crystal, space group, theory, colour CIELAB (L*), colour CIELAB (a*), colour CIELAB (b*), colour CIELAB (C*)
Sc2Cu3Al intermetallic, "P6_3/mmc, No. 194", r2SCAN meta-GGA, 81, -5, 7, 9